* CuGaSSe in Cc, No. 9: PET-OMAD-S (machine-learned potential) unit-cell volume (Z = 4) 316.7 Å³
* Ti3Os in Immm: optB88-vdW unit cell volume 125.7 Å³, number of atoms in the cell 8
* Ca2Nb2O7 in P21/c: r²SCAN unit-cell volume 649.0 Å³, number of atoms in the cell 44
* ZrTiTe₃ in P2₁/m, No. 11: r2SCAN+rVV10 volume of the conventional unit cell 267.3 Å³, number of formula units Z 2, volume per atom 26.73 Å³
* Ga₃AlBAs₅ in R3m, No. 160: r²SCAN unit cell volume (hexagonal axes, Z = 3) 630.5 Å³, volume per atom 21.02 Å³
* TlMgScCl₆ in P-31c, No. 163: r2SCAN+rVV10 unit cell volume (18 atoms) 501.5 Å³
* Ta₂Cr in I4/mmm, No. 139: r2SCAN+rVV10 cell volume V 94.38 Å³, number of formula units Z 2
* Hg₃Sn₃S₂Te₄ in P4mm, No. 99: MACE-MPA-0 (machine-learned potential) unit cell volume 356.2 Å³, number of atoms in the cell 12